Computed values

K2CuCo2S4H (Aem2); r2SCAN; ΔEf: -0.70 eV per atom
ZnCu2SiS4 (Pmn21); HSE06; calculated Eg^dir: 2.67 eV; vs experiment: smallest direct gap = 3.39 eV (wurtz-stannite, single crystal, E perpendicular to c, extrapolated to 0 K, piezoreflectance)
Bi2InSe4 (R-3m); r2SCAN+rVV10; Vzz at the Bi nucleus: -5.71 ×10²¹ V/m²; electric field gradient asymmetry η at the bismuth nucleus: 0.00; absolute value of eQV_zz/h at the bismuth nucleus: 58.3 MHz; position of the highest-frequency peak in the bismuth NQR spectrum: 9.71 MHz; Vzz at the In nucleus: 0.59 ×10²¹ V/m²; electric field gradient asymmetry η at the indium nucleus: 0.00
BaSrCa4Ru8Si8 (Amm2); r2SCAN; density: 5.36 g/cm3; formation energy with respect to competing phases: 17 meV/atom; cohesive energy Ec: 5.25 eV per atom; electronic DOS g(EF): 0.30 per eV per atom
BiP3O9 (C2221); r2SCAN shifted to the HSE06 gap + SOC; index of refraction along a at a wavelength of 589 nm: 1.76; index of refraction for b-polarized light (589 nm): 1.76; index of refraction along c at a wavelength of 589 nm: 1.75
Tl9Pd13 (P-3m1); r2SCAN; ΔEf: -0.25 eV per atom
Ta2VRh5 (Pbam); r2SCAN; ΔEf: -0.58 eV per atom
Li8N2Te (I41md), Si_N center; r2SCAN with HSE06 band edges (remark: further charges may be stable); number of unpaired electrons in the +3 charge state: 0.00; number of unpaired electrons in the 0 charge state: 1; number of unpaired electrons in the -1 charge state: 0.00